| compound | symmetry | theory | result |
|---|---|---|---|
| Sc2ZrZn6 | P6/mmm | r2SCAN | mean Bader atomic volume of scandium 11.9 Å³; mean Bader atomic volume of zirconium 15.9 Å³; mean Bader atomic volume of zinc 19.0 Å³ |
| HfVF6 | Fm-3m | r2SCAN+U | mean Bader atomic volume of hafnium 9.8 Å³; mean Bader atomic volume of vanadium 10.4 Å³; mean Bader atomic volume of fluorine 16.5 Å³ |
| Sr2La6Cu7FeO20 | Pm | r2SCAN+U | mean Bader atomic volume of strontium 15.9 Å³; mean Bader atomic volume of lanthanum 17.4 Å³; mean Bader atomic volume of copper 10.0 Å³; mean Bader atomic volume of iron 6.9 Å³; mean Bader atomic volume of oxygen 11.9 Å³ |
| Sr2CuAu3Al4 | P-4m2 | r2SCAN | mean Bader atomic volume of strontium 18.6 Å³; mean Bader atomic volume of copper 21.6 Å³; mean Bader atomic volume of gold 35.2 Å³; mean Bader atomic volume of aluminum 10.8 Å³ |
| BaN | C2/m | r2SCAN+rVV10 | mean Bader atomic volume of barium 29.7 Å³; mean Bader atomic volume of nitrogen 18.2 Å³ |
| Fe2NiGa | I4/mmm | r2SCAN | mean Bader atomic volume of iron 11.4 Å³; mean Bader atomic volume of nickel 12.3 Å³; mean Bader atomic volume of gallium 12.5 Å³ |
| DyPdSn | Pnma | r2SCAN | mean Bader atomic volume of dysprosium 17.4 Å³; mean Bader atomic volume of palladium 23.6 Å³; mean Bader atomic volume of tin 24.6 Å³ |
| CaPd3 | I4/mmm | r2SCAN | mean Bader atomic volume of calcium 11.3 Å³; mean Bader atomic volume of palladium 19.1 Å³ |
| Sc5As2Te2 | Cmce | r2SCAN | mean Bader atomic volume of scandium 12.5 Å³; mean Bader atomic volume of arsenic 28.9 Å³; mean Bader atomic volume of tellurium 38.3 Å³ |
| ZrPtH | P4/nmm | r2SCAN | mean Bader atomic volume of zirconium 12.4 Å³; mean Bader atomic volume of platinum 21.4 Å³; mean Bader atomic volume of hydrogen 6.3 Å³ |
| SrAuSn2 | Cmcm | r2SCAN | mean Bader atomic volume of strontium 21.0 Å³; mean Bader atomic volume of gold 29.2 Å³; mean Bader atomic volume of tin 30.2 Å³ |
| CaNiRu | Imma | r2SCAN | mean Bader atomic volume of calcium 12.5 Å³; mean Bader atomic volume of nickel 16.3 Å³; mean Bader atomic volume of ruthenium 20.8 Å³ |